First-principles data

Formula, Symmetry, Theory, net spin moment [μ_B/atom]
Fe7Rh3PdNi3, "P4mm, No. 99", PBEsol, 1.49